Computed values

Calculations on ZnLi2SiC2 in I-42d with DFT (r2SCAN) yield a total magnetic moment of 0.00 μB per formula unit.

Calculations on SrDyAlO4 in I4mm with DFT (r2SCAN) (remark: 4f moments left out) yield a total spin moment per formula unit of 0.00 μB.